Formula & Symmetry & Theory & Modulus of elasticity in shear [GPa] & Tensile modulus [GPa] \\
\hline
LiMg$_3$VO$_5$ & Cm & r²SCAN+U & 121 & 290 \\